Compound	Space group	Functional	Volume of the unit cell (Z = 4) [Å³]	Volume per atom [Å³]
Ag1 La2 Si1	Fm3̄m	DFT-PBEsol	406.4	25.40